Computed values

Formula	Space group	Case	Functional	Remark	Calculated largest gap near E$_{F}$ [eV]	Calculated highest occupied to lowest unoccupied eigenvalue gap [eV]	Total magnetic moment per cell [μ_B]	Maximum spin magnetic moment on a single atom [μ_B]
BaWO$_{4}$ (barium tungstate)	C2/c	P$_\text{O}$ center, on 1 of 16 sublattice sites	HISS	doubtful: the cell isn't fully relaxed	1.922	1.922	1	0.429